{"formula": "Al2Te3", "sg": "Cc", "xc": "r2SCAN meta-GGA", "conventional cell volume [Å³]": 650.8, "number of atoms in the cell": 20, "volume per atom [Å³]": 32.54}